Computed values

We ran DFT (r2SCAN) on Ru3Sr6O14 in P3 and found that its ruthenium 4d occupation number per atom is 5.6, its normalized first moment of the occupied Ru 4d projected density of states about the VBM is -5.35 eV, its oxygen 2p occupation number per atom is 5.0 and its normalized first moment of the occupied O 2p projected density of states about the VBM is -3.78 eV.
We ran DFT (r2SCAN) on ScIrSb in F-43m and found that its antimony 5p occupation number per atom is 3.6 and its normalized first moment of the occupied Sb 5p projected density of states about EF is -3.44 eV.
We ran r2SCAN+rVV10 on C7H10ClN3O3S in P-1 and found that its nitrogen 2p occupation number per atom is 4.2, its normalized first moment of the occupied N 2p projected density of states about the VBM is -5.25 eV, its sulfur 3p occupation number per atom is 1.5, its normalized first moment of the occupied S 3p projected density of states about the VBM is -6.92 eV, its chlorine 3p occupation number per atom is 5.1 and its normalized first moment of the occupied Cl 3p projected density of states about the VBM is -2.99 eV.
We ran r2SCAN+rVV10 on KBBr3 in P21/c and found that its potassium 3p occupation number per atom is 6.0, its normalized first moment of the occupied K 3p projected density of states about the VBM is -12.27 eV, its boron 2p occupation number per atom is 2.2, its bromine 4p occupation number per atom is 5.3 and its normalized first moment of the occupied Br 4p projected density of states about the VBM is -1.81 eV.
When CeZrF7 in P21 is calculated with r2SCAN+U, the cerium 5d occupation number per atom is 0.9, the normalized first moment of the occupied Ce 5d projected density of states about the VBM is -6.37 eV, the cerium 4f occupation number per atom is 1.1, the normalized first moment of the occupied Ce 4f projected density of states about the VBM is -0.27 eV, the zirconium 4d occupation number per atom is 1.5 and the normalized first moment of the occupied Zr 4d projected density of states about the VBM is -6.90 eV.
We ran DFT (r2SCAN) on BiYO2Se in P21/m and found that its oxygen 2p occupation number per atom is 4.9, its normalized first moment of the occupied O 2p projected density of states about the VBM is -3.54 eV, its selenium 4p occupation number per atom is 4.8 and its normalized first moment of the occupied Se 4p projected density of states about the VBM is -1.35 eV.
When C7H7NO6Zn in C2/c is calculated with r2SCAN+rVV10, the carbon 2p occupation number per atom is 2.5, the normalized first moment of the occupied C 2p projected density of states about the VBM is -5.12 eV, the oxygen 2p occupation number per atom is 4.9 and the normalized first moment of the occupied O 2p projected density of states about the VBM is -3.17 eV.
When SnCr2RbO8 in C2/m is calculated with r2SCAN+U, the rubidium 4p occupation number per atom is 6.0, the normalized first moment of the occupied Rb 4p projected density of states about EF is -10.37 eV, the chromium 3d occupation number per atom is 3.9, the normalized first moment of the occupied Cr 3d projected density of states about EF is -5.66 eV, the tin 5s occupation number per atom is 0.6 and the normalized first moment of the occupied Sn 5s projected density of states about EF is -8.86 eV.
We ran DFT (r2SCAN) on RuPdO4 in Cmmm and found that its palladium 4d occupation number per atom is 7.9, its normalized first moment of the occupied Pd 4d projected density of states about EF is -4.44 eV, its ruthenium 4d occupation number per atom is 5.8, its normalized first moment of the occupied Ru 4d projected density of states about EF is -3.65 eV, its oxygen 2p occupation number per atom is 4.8 and its normalized first moment of the occupied O 2p projected density of states about EF is -4.43 eV.
When C14H18O7 in P21 is calculated with r2SCAN+rVV10, the carbon 2p occupation number per atom is 2.7, the normalized first moment of the occupied C 2p projected density of states about the VBM is -4.85 eV, the hydrogen 1s occupation number per atom is 0.7, the normalized first moment of the occupied H 1s projected density of states about the VBM is -5.42 eV, the oxygen 2p occupation number per atom is 4.6 and the normalized first moment of the occupied O 2p projected density of states about the VBM is -3.93 eV.
We ran DFT (r2SCAN) on Cr3Tl2S6 in C2/m and found that its thallium 6s occupation number per atom is 1.8, its normalized first moment of the occupied Tl 6s projected density of states about EF is -4.65 eV, its thallium 6p occupation number per atom is 1.0, its chromium 3d occupation number per atom is 4.7, its normalized first moment of the occupied Cr 3d projected density of states about EF is -2.12 eV and its sulfur 3p occupation number per atom is 4.6.
We ran DFT (r2SCAN) on CaSr2TeO6 in Fm-3m and found that its tellurium 5s occupation number per atom is 0.6, its normalized first moment of the occupied Te 5s projected density of states about the VBM is -8.65 eV, its tellurium 5p occupation number per atom is 1.2, its normalized first moment of the occupied Te 5p projected density of states about the VBM is -4.85 eV, its oxygen 2p occupation number per atom is 5.2 and its normalized first moment of the occupied O 2p projected density of states about the VBM is -1.98 eV.
We ran DFT (r2SCAN) on Ag2Mg2Ba in I4/mmm and found that its barium 5p occupation number per atom is 6.0, its normalized first moment of the occupied Ba 5p projected density of states about EF is -14.14 eV, its silver 4d occupation number per atom is 9.9 and its normalized first moment of the occupied Ag 4d projected density of states about EF is -5.11 eV.
We ran DFT (r2SCAN) on Ba4AgGe3 in Pmm2 and found that its germanium 4p occupation number per atom is 3.7 and its normalized first moment of the occupied Ge 4p projected density of states about EF is -1.64 eV.
We ran DFT (r2SCAN) on ZnLiNaF4 in Cmcm and found that its zinc 3d occupation number per atom is 9.9, its normalized first moment of the occupied Zn 3d projected density of states about the VBM is -2.52 eV, its fluorine 2p occupation number per atom is 5.8 and its normalized first moment of the occupied F 2p projected density of states about the VBM is -1.51 eV.
When Sn2In2Au7Ag in I4/mmm is calculated with DFT (r2SCAN), the indium 5p occupation number per atom is 1.9, the normalized first moment of the occupied In 5p projected density of states about EF is -3.21 eV, the tin 5s occupation number per atom is 1.7, the normalized first moment of the occupied Sn 5s projected density of states about EF is -6.95 eV, the tin 5p occupation number per atom is 2.5 and the normalized first moment of the occupied Sn 5p projected density of states about EF is -3.35 eV.
We ran DFT (r2SCAN) on Ga3La2 in Cmce and found that its gallium 4p occupation number per atom is 2.1 and its normalized first moment of the occupied Ga 4p projected density of states about EF is -2.30 eV.
We ran DFT (r2SCAN) on Zn12Er in I4/mmm and found that its erbium 5d occupation number per atom is 3.2, its normalized first moment of the occupied Er 5d projected density of states about EF is -2.27 eV, its zinc 3d occupation number per atom is 10 and its normalized first moment of the occupied Zn 3d projected density of states about EF is -7.86 eV.
We ran DFT (r2SCAN) on GaCaO2Br in C2/m and found that its gallium 4s occupation number per atom is 0.5, its normalized first moment of the occupied Ga 4s projected density of states about the VBM is -5.24 eV, its gallium 4p occupation number per atom is 0.7, its normalized first moment of the occupied Ga 4p projected density of states about the VBM is -3.14 eV, its oxygen 2p occupation number per atom is 5.1 and its normalized first moment of the occupied O 2p projected density of states about the VBM is -2.04 eV.
When PtIrGe2 in P21/m is calculated with DFT (r2SCAN), the iridium 5d occupation number per atom is 8.1, the normalized first moment of the occupied Ir 5d projected density of states about EF is -3.29 eV, the platinum 5d occupation number per atom is 8.9, the normalized first moment of the occupied Pt 5d projected density of states about EF is -4.16 eV, the germanium 4s occupation number per atom is 1.4 and the normalized first moment of the occupied Ge 4s projected density of states about EF is -9.49 eV.
When MnCaBaSe3 in Cmcm is calculated with r2SCAN+rVV10, the barium 5p occupation number per atom is 6.0, the normalized first moment of the occupied Ba 5p projected density of states about the VBM is -12.58 eV, the manganese 3d occupation number per atom is 5.4, the normalized first moment of the occupied Mn 3d projected density of states about the VBM is -2.47 eV, the selenium 4p occupation number per atom is 5.3 and the normalized first moment of the occupied Se 4p projected density of states about the VBM is -1.83 eV.
When In5PdSc in P4/mmm is calculated with DFT (r2SCAN), the indium 5p occupation number per atom is 2.0 and the normalized first moment of the occupied In 5p projected density of states about EF is -3.64 eV.
We ran DFT (r2SCAN) on TaTi2Sb in Ama2 and found that its antimony 5p occupation number per atom is 3.7 and its normalized first moment of the occupied Sb 5p projected density of states about EF is -4.36 eV.
When La3MoO7 in Pmn21 is calculated with r2SCAN+U, the lanthanum 5d occupation number per atom is 1.1, the normalized first moment of the occupied La 5d projected density of states about the VBM is -3.62 eV, the lanthanum 4f occupation number per atom is 0.2, the normalized first moment of the occupied La 4f projected density of states about the VBM is -2.63 eV, the molybdenum 4d occupation number per atom is 3.5 and the normalized first moment of the occupied Mo 4d projected density of states about the VBM is -4.82 eV.
When Ce4N2Se3 in C2/c is calculated with DFT (r2SCAN), the cerium 5d occupation number per atom is 1.5, the normalized first moment of the occupied Ce 5d projected density of states about EF is -3.60 eV, the cerium 4f occupation number per atom is 1.2, the normalized first moment of the occupied Ce 4f projected density of states about EF is -0.57 eV, the nitrogen 2p occupation number per atom is 3.8 and the normalized first moment of the occupied N 2p projected density of states about EF is -3.10 eV.
When Ga4PdRh3 in Pmmm is calculated with DFT (r2SCAN), the rhodium 4d occupation number per atom is 8.4, the normalized first moment of the occupied Rh 4d projected density of states about EF is -3.11 eV, the palladium 4d occupation number per atom is 9.3, the normalized first moment of the occupied Pd 4d projected density of states about EF is -4.06 eV, the gallium 4s occupation number per atom is 1.0 and the normalized first moment of the occupied Ga 4s projected density of states about EF is -8.14 eV.
When Au3Mn in P4/mmm is calculated with DFT (r2SCAN), the manganese 3d occupation number per atom is 5.5, the normalized first moment of the occupied Mn 3d projected density of states about EF is -3.51 eV, the gold 5d occupation number per atom is 9.7 and the normalized first moment of the occupied Au 5d projected density of states about EF is -4.66 eV.
When Rb3K3NiBr8 in R-3m is calculated with r2SCAN+U+rVV10, the bromine 4p occupation number per atom is 5.7 and the normalized first moment of the occupied Br 4p projected density of states about the VBM is -0.87 eV.
When Ga5Zn3Sr2 in P-4m2 is calculated with DFT (r2SCAN), the zinc 3d occupation number per atom is 10, the normalized first moment of the occupied Zn 3d projected density of states about EF is -7.47 eV, the gallium 4s occupation number per atom is 1.3, the normalized first moment of the occupied Ga 4s projected density of states about EF is -6.25 eV, the gallium 4p occupation number per atom is 2.6 and the normalized first moment of the occupied Ga 4p projected density of states about EF is -2.99 eV.
When SnNi6Sb in Pmm2 is calculated with DFT (r2SCAN), the antimony 5s occupation number per atom is 1.6, the normalized first moment of the occupied Sb 5s projected density of states about EF is -11.16 eV, the antimony 5p occupation number per atom is 3.6 and the normalized first moment of the occupied Sb 5p projected density of states about EF is -5.28 eV.
When ZrTlKBr6 in P-31c is calculated with r2SCAN+rVV10, the potassium 3p occupation number per atom is 6.0, the normalized first moment of the occupied K 3p projected density of states about the VBM is -12.20 eV, the thallium 6s occupation number per atom is 2.0, the normalized first moment of the occupied Tl 6s projected density of states about the VBM is -3.02 eV, the thallium 6p occupation number per atom is 0.8 and the zirconium 4d occupation number per atom is 2.5.
When LiMn3Al2O6(OH)6 in C2/m is calculated with r2SCAN+U+rVV10, the manganese 3d occupation number per atom is 4.8, the normalized first moment of the occupied Mn 3d projected density of states about the VBM is -4.62 eV, the aluminum 3p occupation number per atom is 0.7, the normalized first moment of the occupied Al 3p projected density of states about the VBM is -5.02 eV, the oxygen 2p occupation number per atom is 5.0 and the normalized first moment of the occupied O 2p projected density of states about the VBM is -3.88 eV.